Simulation summary

formula; symmetry; theory; result
Ba₂AcAu₃Si₃; P6₃/mmc, No. 194; r2SCAN+rVV10; "unit cell volume (Z = 2) 471.6 Å³; volume per atom 26.20 Å³"
α-quartz silicon dioxide; P3₂21, No. 154; r2SCAN+rVV10; unit cell volume (Z = 3) 110.4 Å³
AlBNP; P-6m2; PET-OMAD-S+D3(BJ) (machine-learned potential); cell volume V (4 atoms) 55.03 Å³
TiSi₃O₈; P2/m, No. 10; SevenNet-l3i5 (machine-learned potential); "volume of the unit cell 104.2 Å³; number of atoms in the cell 12; volume per atom 8.687 Å³"
AuSb₂GaTe₅; P3m1, No. 156; rVV10; "unit cell volume 272.5 Å³; number of atoms in the cell 9"
La₂RhZn₇; P4̄m2, No. 115; r²SCAN; "conventional cell volume 190.9 Å³; number of formula units Z 1"
MgY2S3; P-3m1; PET-OMat-S (machine-learned potential); "unit-cell volume (6 atoms) 121.3 Å³; volume per atom 20.21 Å³"
Sr₂AcReO₆; P1̄, No. 2; r²SCAN; volume of the conventional unit cell (10 atoms) 155.2 Å³
Pd₃InSi₄; Imm2, No. 44; r²SCAN; unit cell volume (Z = 20) 2934 Å³
Na₂Li₂SrP₂; R3̄m, No. 166; r2SCAN+rVV10; "unit-cell volume (hexagonal axes) 433.4 Å³; number of atoms in the cell 21"
β-tin; -; CHGNet 0.3.0 (machine-learned potential); cell volume (4 atoms) 120.5 Å³
HfSnS4; P3m1; PET-OMat-S+D3(BJ) (machine-learned potential); "conventional cell volume 133.4 Å³; number of formula units Z 1"
Ag₄PtCu₃; C2/m, No. 12; EAM (force field); unit cell volume (Z = 2) 238.7 Å³
NbCr₂; I4₁/amd, No. 141; GGA-PBEsol; volume of the unit cell (Z = 4) 162.0 Å³
ZrPtSSe₃; P3m1, No. 156; rVV10; cell volume (Z = 1) 141.3 Å³
SeO₂ (selenium(IV) oxide); P2₁2₁2₁, No. 19; r2SCAN+rVV10; "unit cell volume 171.7 Å³; number of atoms in the cell 12; volume per atom 14.31 Å³"